Computed values

La2Zn3InAl4 [P-4m2] | DFT-r2SCAN | unit-cell volume: 207.5 Å³ | number of atoms in the cell: 10
LiZrSe2 [P-3m1] | DFT-r2SCAN | unit-cell volume (4 atoms): 80.89 Å³
HfSn2O6 [Cm] | DFT-r2SCAN | unit-cell volume (Z = 2): 234.7 Å³
MnFe4Ni2Ga [Amm2] | DFT-PBEsol (remark: doubtful) | unit-cell volume: 176.2 Å³ | number of atoms in the cell: 16
ScFePt6 [P4/mmm] | DFT-r2SCAN | unit-cell volume: 121.8 Å³ | number of formula units Z: 1
AgCuAl4 [C2/m] | DFT-r2SCAN | unit-cell volume: 185.0 Å³ | number of atoms in the cell: 12
VMnZn [I4mm] | DFT-PBEsol | unit-cell volume (Z = 2): 73.45 Å³ | volume per atom: 12.24 Å³
Bi4SeS [P3m1] | DFT (LDA) | unit-cell volume: 345.0 Å³ | number of formula units Z: 2
LaY2LuO6 [P3m1] | DFT-PBEsol | unit-cell volume: 137.4 Å³ | number of formula units Z: 1
Cs2PdS2 [Cmc21] | r²SCAN+D3(BJ) | unit-cell volume (Z = 4): 593.0 Å³
YSc2In2N5 [Cmcm] | PET-OMAD-S (machine-learned potential) | unit-cell volume (Z = 4): 496.1 Å³
BaAc2PtO5 [P4/mbm] | DFT-r2SCAN | unit-cell volume: 304.4 Å³ | number of formula units Z: 2
AgSn [P4/mmm] | DFT-PBE | unit-cell volume: 44.66 Å³ | number of atoms in the cell: 2
Pd3Pt2AuIn6 [Immm] | DFT-HSE06 | unit-cell volume (24 atoms): 429.4 Å³
hexagonal YGaO3 [P63cm] | SevenNet-l3i5 (machine-learned potential) | unit-cell volume (Z = 6): 382.2 Å³
Zn5S2Se3 [R3m] | PET-OMat-S+D3(BJ) (machine-learned potential) | unit-cell volume (hexagonal axes): 640.5 Å³ | number of atoms in the cell: 30
MgS [P63mc] | DFT-PBE | unit-cell volume (Z = 6): 276.6 Å³ | volume per atom: 23.05 Å³
ZnIn4N4S [R3m] | DFT-r2SCAN | unit-cell volume (hexagonal axes, 30 atoms): 488.8 Å³ | volume per atom: 16.29 Å³
Bi2Sb2Se3Te3 [Cm] | PBE+D3(BJ) | unit-cell volume: 597.1 Å³ | number of formula units Z: 2
B2NAs [P-6m2] | DFT (LDA) | unit-cell volume: 51.48 Å³ | number of formula units Z: 1
Ag5AuIn2 [I4/mmm] | optB88-vdW | unit-cell volume: 301.7 Å³ | number of atoms in the cell: 16
BeSi2CN2 [Cm] | DFT-HSE06 | unit-cell volume (72 atoms): 643.0 Å³ | volume per atom: 8.930 Å³
Na2Ni3O5 [P-1] | r²SCAN+U | unit-cell volume: 192.8 Å³ | number of formula units Z: 2
Rb4LaNp3Se8 [R-3m] | r²SCAN+rVV10 | unit-cell volume (hexagonal axes): 1558 Å³ | number of atoms in the cell: 48 | volume per atom: 32.45 Å³
SrCuBiSb [P4/nmm] | r²SCAN+rVV10 | unit-cell volume: 215.5 Å³ | number of formula units Z: 2
Ta5NbC6 [C2/m] | DFT-r2SCAN | unit-cell volume (Z = 2): 267.1 Å³
full-Heusler LiPd2Ge | SevenNet-l3i5 (machine-learned potential) | unit-cell volume: 225.8 Å³ | number of atoms in the cell: 16
Cs2ZnGe3Se8 [P212121] | AM05 (remark: it relaxed far from the starting structure) | unit-cell volume (Z = 4): 1865 Å³
ScPt6In [P4/mmm] | PET-OMat-S (machine-learned potential) | unit-cell volume: 130.7 Å³ | number of formula units Z: 1
LaIrH6 [F-43m] | DFT-r2SCAN | unit-cell volume (32 atoms): 376.6 Å³
NaInSTe [Cc] | DFT-r2SCAN | unit-cell volume: 509.4 Å³ | number of formula units Z: 4 | volume per atom: 31.84 Å³
LiH [P63/mmc] | DFT-PBE | unit-cell volume (Z = 2): 37.37 Å³